O3SrZr (R3c, #161) / PBEsol / unit cell volume (hexagonal axes, Z = 6) 411.9 Å³ / volume per atom 13.73 Å³
InTi (Pmma, #51) / PBEsol / unit cell volume 74.49 Å³ / number of formula units Z 2